First-principles data

V3Te4Se2 (P3m1)
functional: r2SCAN+D3(BJ)
conventional cell volume (9 atoms): 221.0 Å³

AlGaP2 (P3m1)
functional: MACE-MPA-0 (machine-learned potential)
conventional cell volume: 83.76 Å³
number of atoms in the cell: 4